Formula & Space group & Case & Theory & Remark & Result \\
\hline
monoclinic strontium selenite & P2$_{1}$/m, monoclinic & hole-type charge carriers & HSE06 with spin–orbit coupling & - & highest power factor over relaxation time (300 K) 15 ×10¹⁰ W/(m K² s); highest power factor over relaxation time (600 K) 28 ×10¹⁰ W/(m K² s); highest power factor over relaxation time (900 K) 36 ×10¹⁰ W/(m K² s) \\
tetragonal BeO$_{2}$Zn & I$\bar{4}$2d, tetragonal & conduction-band electrons & r²SCAN with spin–orbit coupling & - & highest power factor over relaxation time (300 K) 2.6 ×10¹⁰ W/(m K² s); highest power factor over relaxation time (600 K) 7.1 ×10¹⁰ W/(m K² s); highest power factor over relaxation time (900 K) 13 ×10¹⁰ W/(m K² s) \\
monoclinic Ba$_{2}$Ga$_{2}$MgP$_{4}$ & C2/m, monoclinic & conduction-band electrons & HSE06 with spin–orbit coupling & - & highest power factor over relaxation time (300 K) 17 ×10¹⁰ W/(m K² s); highest power factor over relaxation time (600 K) 34 ×10¹⁰ W/(m K² s); highest power factor over relaxation time (900 K) 45 ×10¹⁰ W/(m K² s) \\
monoclinic Ca$_{3}$N$_{7}$P$_{3}$ & P2/c, monoclinic & hole-type charge carriers & r²SCAN with spin–orbit coupling & - & highest power factor over relaxation time (300 K) 15 ×10¹⁰ W/(m K² s); highest power factor over relaxation time (600 K) 27 ×10¹⁰ W/(m K² s); highest power factor over relaxation time (900 K) 33 ×10¹⁰ W/(m K² s) \\
monoclinic F$_{7}$HK$_{2}$Ti & P2$_{1}$/m, monoclinic & conduction-band electrons & r²SCAN with spin–orbit coupling & The electrons are so heavy that they may hop rather than move in bands, which the calculation assumes & highest power factor over relaxation time (600 K) 1.3 ×10¹⁰ W/(m K² s); highest power factor over relaxation time (900 K) 1.0 ×10¹⁰ W/(m K² s) \\
double perovskite tricalcium tungstate & - & hole-type charge carriers & r²SCAN with spin–orbit coupling & The holes are so heavy that they may hop rather than move in bands, which the calculation assumes & highest power factor over relaxation time (300 K) 16 ×10¹⁰ W/(m K² s); highest power factor over relaxation time (600 K) 18 ×10¹⁰ W/(m K² s); highest power factor over relaxation time (900 K) 17 ×10¹⁰ W/(m K² s) \\
α-sodium monouranate & - & conduction-band electrons & r²SCAN with spin–orbit coupling & The electrons are so heavy that they may hop rather than move in bands, which the calculation assumes & highest power factor over relaxation time (300 K) 11 ×10¹⁰ W/(m K² s); highest power factor over relaxation time (600 K) 11 ×10¹⁰ W/(m K² s); highest power factor over relaxation time (900 K) 9.1 ×10¹⁰ W/(m K² s) \\
monoclinic CuGaSSe & Cc, monoclinic & hole-type charge carriers & HSE06 with spin–orbit coupling & - & highest power factor over relaxation time (300 K) 13 ×10¹⁰ W/(m K² s); highest power factor over relaxation time (600 K) 42 ×10¹⁰ W/(m K² s); highest power factor over relaxation time (900 K) 71 ×10¹⁰ W/(m K² s) \\
monoclinic AsO$_{5}$P & C2/c, monoclinic & hole-type charge carriers & r²SCAN with spin–orbit coupling & - & highest power factor over relaxation time (300 K) 16 ×10¹⁰ W/(m K² s); highest power factor over relaxation time (600 K) 25 ×10¹⁰ W/(m K² s); highest power factor over relaxation time (900 K) 28 ×10¹⁰ W/(m K² s) \\
rhombohedral GaGeS & R$\bar{3}$m, rhombohedral & conduction-band electrons & r²SCAN with spin–orbit coupling & The undoped crystal's own electrons and holes change the coefficient by 10 μV/K or more up to 10¹⁸ per cm³ at 600 K and up to 10¹⁹ at 900 K, and the second set's often at heavier doping and lower temperature too. Those values hang on the gap, and on giving electrons and holes the same relaxation time. r2SCAN usually makes a gap too narrow. HSE06 gives these bands a gap of 0.67 eV & highest power factor over relaxation time (300 K) 4.7 ×10¹⁰ W/(m K² s); highest power factor over relaxation time (600 K) 20 ×10¹⁰ W/(m K² s); highest power factor over relaxation time (900 K) 41 ×10¹⁰ W/(m K² s) \\
trigonal Cu$_{2}$P$_{2}$Zr & P$\bar{3}$m1, trigonal & hole-type charge carriers & r²SCAN with spin–orbit coupling & The undoped crystal's own electrons and holes change the coefficient by 10 μV/K or more up to 10²¹ per cm³ at 300 K, up to 10²¹ at 600 K and up to 10²¹ at 900 K, and the second set's often at heavier doping and lower temperature too. Those values, of which some even have their sign reversed, hang on the overlap, and on giving electrons and holes the same relaxation time. r2SCAN can close a real gap. HSE06 gives these bands no gap & highest power factor over relaxation time (300 K) 0.11 ×10¹⁰ W/(m K² s); highest power factor over relaxation time (600 K) 0.57 ×10¹⁰ W/(m K² s); highest power factor over relaxation time (900 K) 1.8 ×10¹⁰ W/(m K² s) \\
CaSn2S3 & I4/mmm & holes & HSE06 with spin–orbit coupling & - & highest power factor over relaxation time (300 K) 9.4 ×10¹⁰ W/(m K² s); highest power factor over relaxation time (600 K) 22 ×10¹⁰ W/(m K² s); highest power factor over relaxation time (900 K) 40 ×10¹⁰ W/(m K² s) \\
Zn3(AsO4)2·8H2O & C2/m & holes & r²SCAN with spin–orbit coupling & The holes are so heavy that they may hop rather than move in bands, which the calculation assumes & highest power factor over relaxation time (300 K) 4.1 ×10¹⁰ W/(m K² s); highest power factor over relaxation time (600 K) 4.9 ×10¹⁰ W/(m K² s); highest power factor over relaxation time (900 K) 5.7 ×10¹⁰ W/(m K² s) \\
AgInP2Se6 & P-31c & electrons & HSE06 with spin–orbit coupling & - & highest power factor over relaxation time (with a coefficient of at least 100 microvolt per K, 600 K) 5.1 ×10¹⁰ W/(m K² s); highest power factor over relaxation time (with a coefficient of at least 100 microvolt per K, 900 K) 10 ×10¹⁰ W/(m K² s) \\
rhombohedral lunar caustic & R3c, rhombohedral & hole-type charge carriers & r²SCAN with spin–orbit coupling & - & highest power factor over relaxation time (300 K) 22 ×10¹⁰ W/(m K² s); highest power factor over relaxation time (600 K) 28 ×10¹⁰ W/(m K² s); highest power factor over relaxation time (900 K) 26 ×10¹⁰ W/(m K² s) \\
orthorhombic AsCaSbSrZn & Cmc2$_{1}$, orthorhombic & hole-type charge carriers & r²SCAN with spin–orbit coupling & The undoped crystal's own electrons and holes change the coefficient by 10 μV/K or more up to 10¹⁸ per cm³ at 900 K, and the second set's often at heavier doping and lower temperature too. Those values hang on the gap, and on giving electrons and holes the same relaxation time. r2SCAN usually makes a gap too narrow. HSE06 gives these bands a gap of 0.83 eV & highest power factor over relaxation time (with a coefficient of at least 100 microvolt per K, 300 K) 2.5 ×10¹⁰ W/(m K² s) \\
orthorhombic BaClO$_{3}$V & Pnma, orthorhombic & conduction-band electrons & r²SCAN with spin–orbit coupling & - & highest power factor over relaxation time (300 K) 5.9 ×10¹⁰ W/(m K² s); highest power factor over relaxation time (600 K) 7.3 ×10¹⁰ W/(m K² s); highest power factor over relaxation time (900 K) 6.4 ×10¹⁰ W/(m K² s) \\
tetragonal Rb₂KInF₆ & I4/m & hole carriers & r²SCAN with spin–orbit coupling & The holes are so heavy that they may hop rather than move in bands, which the calculation assumes & highest power factor over relaxation time (300 K) 20 ×10¹⁰ W/(m K² s); highest power factor over relaxation time (600 K) 17 ×10¹⁰ W/(m K² s); highest power factor over relaxation time (900 K) 14 ×10¹⁰ W/(m K² s) \\
Sr(AsF6)F & P-1 & holes & HSE06 with spin–orbit coupling & - & highest power factor over relaxation time (300 K) 12 ×10¹⁰ W/(m K² s); highest power factor over relaxation time (600 K) 12 ×10¹⁰ W/(m K² s); highest power factor over relaxation time (900 K) 12 ×10¹⁰ W/(m K² s) \\
Mg2C & Fm-3m & holes & r²SCAN with spin–orbit coupling & The undoped crystal's own electrons and holes change the coefficient by 10 μV/K or more up to 10¹⁸ per cm³ at 900 K, and the second set's often at heavier doping and lower temperature too. Those values hang on the gap, and on giving electrons and holes the same relaxation time. r2SCAN usually makes a gap too narrow. HSE06 gives these bands a gap of 1.39 eV & highest power factor over relaxation time (300 K) 41 ×10¹⁰ W/(m K² s); highest power factor over relaxation time (600 K) 93 ×10¹⁰ W/(m K² s); highest power factor over relaxation time (900 K) 140 ×10¹⁰ W/(m K² s) \\
orthorhombic O$_{3}$PdSr$_{2}$ & Immm, orthorhombic & hole-type charge carriers & r²SCAN with spin–orbit coupling & The undoped crystal's own electrons and holes change the coefficient by 10 μV/K or more up to 10¹⁹ per cm³ at 600 K and up to 10²⁰ at 900 K, and the second set's often at heavier doping and lower temperature too. Those values, of which some even have their sign reversed, hang on the gap, and on giving electrons and holes the same relaxation time. r2SCAN usually makes a gap too narrow. HSE06 gives these bands a gap of 2.03 eV & highest power factor over relaxation time (300 K) 30 ×10¹⁰ W/(m K² s); highest power factor over relaxation time (600 K) 53 ×10¹⁰ W/(m K² s); highest power factor over relaxation time (900 K) 67 ×10¹⁰ W/(m K² s) \\
tetragonal AuInTe$_{2}$ & I$\bar{4}$2m, tetragonal & conduction-band electrons & r²SCAN with spin–orbit coupling & - & highest power factor over relaxation time (with a coefficient of at least 100 microvolt per K, 300 K) 2.3 ×10¹⁰ W/(m K² s); highest power factor over relaxation time (with a coefficient of at least 100 microvolt per K, 600 K) 18 ×10¹⁰ W/(m K² s) \\
tetragonal Ag$_{2}$GaInTe$_{4}$ & I$\bar{4}$2m, tetragonal & conduction-band electrons & HSE06 with spin–orbit coupling & - & highest power factor over relaxation time (with a coefficient of at least 100 microvolt per K, 300 K) 1.0 ×10¹⁰ W/(m K² s); highest power factor over relaxation time (with a coefficient of at least 100 microvolt per K, 600 K) 12 ×10¹⁰ W/(m K² s) \\
monoclinic Al$_{4}$O$_{11}$Y$_{4}$ & Pm, monoclinic & conduction-band electrons & r²SCAN with spin–orbit coupling & - & highest power factor over relaxation time (300 K) 7.1 ×10¹⁰ W/(m K² s); highest power factor over relaxation time (600 K) 14 ×10¹⁰ W/(m K² s); highest power factor over relaxation time (900 K) 18 ×10¹⁰ W/(m K² s) \\
pyrite-type tin(IV) oxide & Pa$\bar{3}$, cubic & hole-type charge carriers & HSE06 with spin–orbit coupling & - & highest power factor over relaxation time (300 K) 51 ×10¹⁰ W/(m K² s); highest power factor over relaxation time (600 K) 66 ×10¹⁰ W/(m K² s); highest power factor over relaxation time (900 K) 68 ×10¹⁰ W/(m K² s) \\
AgHg2AlSe4 & I-42m & holes & r²SCAN with spin–orbit coupling & The undoped crystal's own electrons and holes change the coefficient by 10 μV/K or more up to 10¹⁹ per cm³ at 600 K and up to 10²⁰ at 900 K, and the second set's often at heavier doping and lower temperature too. Those values, of which some even have their sign reversed, hang on the gap, and on giving electrons and holes the same relaxation time. r2SCAN usually makes a gap too narrow. HSE06 gives these bands a gap of 0.93 eV & highest power factor over relaxation time (300 K) 20 ×10¹⁰ W/(m K² s); highest power factor over relaxation time (600 K) 42 ×10¹⁰ W/(m K² s); highest power factor over relaxation time (900 K) 55 ×10¹⁰ W/(m K² s) \\
trigonal BaGaGeH & P3m1, trigonal & hole-type charge carriers & r²SCAN with spin–orbit coupling & The undoped crystal's own electrons and holes change the coefficient by 10 μV/K or more up to 10¹⁸ per cm³ at 600 K and up to 10¹⁹ at 900 K, and the second set's often at heavier doping and lower temperature too. Those values, of which some even have their sign reversed, hang on the gap, and on giving electrons and holes the same relaxation time. r2SCAN usually makes a gap too narrow. HSE06 gives these bands a gap of 0.81 eV & highest power factor over relaxation time (300 K) 8.4 ×10¹⁰ W/(m K² s); highest power factor over relaxation time (600 K) 35 ×10¹⁰ W/(m K² s); highest power factor over relaxation time (900 K) 68 ×10¹⁰ W/(m K² s) \\
Li5AlS4 & P21/m & holes & HSE06 with spin–orbit coupling & - & highest power factor over relaxation time (300 K) 7.3 ×10¹⁰ W/(m K² s); highest power factor over relaxation time (600 K) 17 ×10¹⁰ W/(m K² s); highest power factor over relaxation time (900 K) 28 ×10¹⁰ W/(m K² s) \\
hexagonal CaPdTe & P6$_{3}$/mmc, hexagonal & hole-type charge carriers & r²SCAN with spin–orbit coupling & The undoped crystal's own electrons and holes change the coefficient by 10 μV/K or more up to 10¹⁸ per cm³ at 300 K, up to 10¹⁹ at 600 K and up to 10²⁰ at 900 K, and the second set's often at heavier doping and lower temperature too. Those values hang on the gap, and on giving electrons and holes the same relaxation time. r2SCAN usually makes a gap too narrow. HSE06 gives these bands a gap of 0.14 eV & highest power factor over relaxation time (300 K) 3.6 ×10¹⁰ W/(m K² s); highest power factor over relaxation time (600 K) 12 ×10¹⁰ W/(m K² s); highest power factor over relaxation time (900 K) 22 ×10¹⁰ W/(m K² s) \\
cubic Ca$_{4}$N$_{12}$P$_{6}$S & I$\bar{4}$3m, cubic & conduction-band electrons & HSE06 with spin–orbit coupling & - & highest power factor over relaxation time (300 K) 5.9 ×10¹⁰ W/(m K² s); highest power factor over relaxation time (600 K) 14 ×10¹⁰ W/(m K² s); highest power factor over relaxation time (900 K) 23 ×10¹⁰ W/(m K² s) \\
monoclinic BiLa$_{2}$O$_{5}$ & P2$_{1}$/c, monoclinic & conduction-band electrons & HSE06 with spin–orbit coupling & - & highest power factor over relaxation time (300 K) 16 ×10¹⁰ W/(m K² s); highest power factor over relaxation time (600 K) 24 ×10¹⁰ W/(m K² s); highest power factor over relaxation time (900 K) 21 ×10¹⁰ W/(m K² s) \\
rhombohedral CuInSTe & R3m, rhombohedral & hole-type charge carriers & HSE06 with spin–orbit coupling & - & highest power factor over relaxation time (300 K) 3.0 ×10¹⁰ W/(m K² s); highest power factor over relaxation time (600 K) 6.3 ×10¹⁰ W/(m K² s); highest power factor over relaxation time (900 K) 8.2 ×10¹⁰ W/(m K² s) \\